Simulation summary

## SnSi₂Ge₃ [Imm2, No. 44]
GFN1-xTB (tight binding) results
volume of the conventional unit cell: 293.2 Å³
number of atoms in the cell: 12
volume per atom: 24.43 Å³

## WMoSe₄ (tungsten molybdenum selenide) [P3̄m1, No. 164]
rev-vdW-DF2 results
conventional cell volume: 246.6 Å³
number of atoms in the cell: 12

## La2HgPbSi2 [Imm2]
DFT-PBEsol results
unit cell volume: 302.9 Å³
number of atoms in the cell: 12

## SnHfSi2O8 [Cm]
DFT-r2SCAN results
conventional cell volume: 484.4 Å³
number of atoms in the cell: 48